First-principles data

Task: estimate the r2SCAN result for tetragonal Hf3TiZn2 [P4mm].
Answer: plasma frequency 3.89 eV, rms Fermi velocity 3.76 ×10⁵ m/s, resistivity times mean free path 13.2 ×10⁻¹⁶ Ω m², lowest plasma frequency 2.79 eV, highest plasma frequency 4.34 eV and resistivity times mean free path along best axis 10.8 ×10⁻¹⁶ Ω m²

Task: estimate the r²SCAN+U+rVV10 result for tetragonal CsCu3O4 [P4/mmm].
Answer: net magnetic moment 0.0 μB per atom

Task: estimate the r2SCAN result for tetragonal Ba4Zn4N [I4/mmm].
Answer: bulk modulus 26 GPa

Task: estimate the r2SCAN result for monoclinic MnGa2S4 [C2/c].
Answer: mean phonon frequency (Mn) 131 cm-1, mean phonon frequency (Ga) 181 cm-1 and mean phonon frequency (S) 253 cm-1

Task: estimate the r2SCAN result for Ruddlesden-Popper Sr2SnO4 [I4/mmm].
Answer: electron Frohlich coupling 2.34, electron polaron binding 123 meV, electron polaron mass 0.58 m_e, hole Frohlich coupling 5.16, hole polaron binding 282 meV and mean longitudinal polar phonon 51 meV

Task: estimate the r2SCAN result for cubic CuCdCr4Se8 [F-43m].
Answer: states at the Fermi level per eV per atom of its element (Cu 3d) 0.57, states at the Fermi level per eV per atom of its element (Cd 4d) 0.019, states at the Fermi level per eV per atom of its element (Cr 3d) 0.20 and states at the Fermi level per eV per atom of its element (Se 4p) 0.40

Q: What does HSE06 give for rhombohedral CsIr(SO4)2 [R-3]?
A: The formation energy is -1.4 eV per atom.

Q: What does r²SCAN+rVV10 with HSE06 band edges give for the cubic LiCl (100)/cubic GaAs (100) heterointerface?
A: The valence offset (film less substrate) is -3.64 eV and the conduction offset (film less substrate) is 2.94 eV.